DFT results

With MACE-MPA-0+D3(BJ) (machine-learned potential), we obtain for trigonal lithium iridium sulfide LiIrS$_2$ [No. 164] a volume of the unit cell of 61.80 Å³ and a number of formula units Z of 1.
With r2SCAN+U, we obtain for rhombohedral PbNi(BO$_3$)$_2$ [No. 148] a volume of the unit cell (hexagonal axes, Z = 3) of 300.6 Å³ and a volume per atom of 10.02 Å³.
Calculations on monoclinic Li$_4$H$_3$O$_3$I [No. 11] with GGA-PBE yield a volume of the unit cell (Z = 2) of 303.0 Å³.
Calculations on F7 K1 Rb2 Zn2 [#139] with r²SCAN yield a volume of the unit cell (Z = 2) of 364.3 Å³ and a volume per atom of 15.18 Å³.